Calculated properties

PBEsol+DMFT at 600 K with no U on the anions, paramagnetic, from the conductivity under 0.5 eV run on CoO2 (C2/m) (remark: as a metal, which may be false) finished: plasma energy of the conductivity under 0.5 eV by DMFT = 2.15 eV
PBEsol+DMFT at 600 K with no U on the anions, paramagnetic, from the conductivity under 0.5 eV run on Ba3FeO9Ru2 (P6_3/mmc), double counting: following, bands: pbesol, kelvin: 600, wavelength: 633 finished: plasma energy of the conductivity under 0.5 eV by DMFT = 2.16 eV